Simulation summary

* trigonal InGa$_{2}$NAs$_{2}$ (P3m1): DFT-HSE06 (remark: doubtful: it includes the strain energy of another functional's geometry) ΔH$_{f}$ -0.03 eV/atom
* rhombohedral MgLa$_{2}$TaO$_{6}$ (R$\bar{3}$): mBEEF (remark: doubtful: it includes the strain energy of another functional's geometry) ΔH$_{f}$ -3.32 eV/atom